NiNb2Si2 (C2/m, no. 12) by r²SCAN → elastic tensor component C46 4.7 GPa
Sn2PtLa (P21/m, no. 11) by r²SCAN → elastic tensor component C44 42.0 GPa, elastic tensor component C55 34.3 GPa, elastic tensor component C66 38.7 GPa, elastic tensor component C15 -3.7 GPa, elastic tensor component C25 2.7 GPa, elastic tensor component C35 -8.4 GPa
Pt6RhRu (C2/m, no. 12) by r²SCAN → elastic tensor component C44 120 GPa, elastic tensor component C55 84.0 GPa, elastic tensor component C66 114 GPa, elastic tensor component C15 -24.7 GPa, elastic tensor component C25 -4.0 GPa, elastic tensor component C35 17.9 GPa
SrMgCo2F8 (P2/m) by r2SCAN+U → elastic tensor component C46 13.9 GPa